DFT results

Compound  Symmetry  Case  Method  Result
W13Mn3  Amm2  -  r²SCAN  ΔH_f 0.1 eV/atom
Co3Al4  R-3m  (0001) surface  r²SCAN  E_vac − E_F 4.6 eV
Sc2AgSe  Cmcm  -  r²SCAN  Drude plasma energy ħΩ_p 3.18 eV; rms electron group velocity at E_F 3.94 ×10⁵ m/s; bulk resistivity × electron mean free path 19.8 ×10⁻¹⁶ Ω m²; plasma frequency along the direction where it is lowest 1.88 eV; largest principal value of ω_p 3.87 eV; electrical resistivity times electron mean free path (ρ·λ) for transport along the best axis 13.8 ×10⁻¹⁶ Ω m²
Ni2Mo6N9  P63/mcm  -  r²SCAN  largest local moment 1.38 Bohr magnetons; magnetization 0.00 T; Fermi-level spin polarization magnitude 0.00 %; energy gain of the FM state over the most stable alternative spin configuration -95 meV per magnetic atom
FeGaSn  Fddd  -  r²SCAN  largest local moment 2.52 Bohr magnetons; magnetization 0.49 T; Fermi-level spin polarization magnitude 7 %; energy gain of the FM state over the most stable alternative spin configuration 57 meV per magnetic atom
olivine-type Ca2SnS4  -  -  r2SCAN+rVV10  d_NN(Sn–S) 2.37 Å; d_NN(Ca–S) 2.78 Å
ScZr2Ru  P4mm  -  r²SCAN  hyperbolic spectral bandwidth Δ(ħω) 0.00 eV; mean interband ε″ (800–2500 nm) 49
Nb3Ru  Fm-3m  -  AM05  DOS within ~0.4 eV of E_F 0.623 states/eV per atom
FrSnBr3  Pm-3m  -  r2SCAN+rVV10 shifted to the HSE06 gap  direct optical absorption coefficient α at λ = 589 nm 13 per μm; ideal PCE at 0.5 μm absorber thickness (direct transitions only) 22.9 %
ScZr3Sn2  P-4m2  -  r²SCAN  d_NN(Sc–Zr) 2.95 Å; d_NN(Zr–Sn) 2.96 Å
La2HfO5  Pnma  holes  HSE06 + spin-orbit coupling  thermoelectric power (TEP) at 900 K with doping of 1e+18 per cubic centimetre 836 μV/K; thermoelectric power (TEP) at 900 K with doping of 1e+19 per cubic centimetre 638 μV/K; thermoelectric power (TEP) at 900 K with doping of 1e+20 per cubic centimetre 440 μV/K; thermoelectric power (TEP) at 900 K with doping of 1e+21 per cubic centimetre 242 μV/K
Cu2ZnGeTe4  I-42m  holes  HSE06 + spin-orbit coupling  maximum S²σ/τ at 300 K 4.3 ×10¹⁰ W/(m K² s); maximum S²σ/τ at 600 K 15 ×10¹⁰ W/(m K² s); maximum S²σ/τ at 900 K 32 ×10¹⁰ W/(m K² s)